First-principles data

AlAuTi (space group P-6m2) by r²SCAN → cell volume (3 atoms) 49.61 Å³
Sn4Cd2S3Te3 (space group P2/m) by r²SCAN → cell volume 333.2 Å³, number of formula units Z 1, volume per atom 27.76 Å³
Ca2C2O6 (space group C2/m) by r²SCAN → cell volume 277.4 Å³, number of formula units Z 2, volume per atom 13.87 Å³
PdLiH (space group P4/mmm) by BEEF-vdW → cell volume (3 atoms) 31.18 Å³, volume per atom 10.39 Å³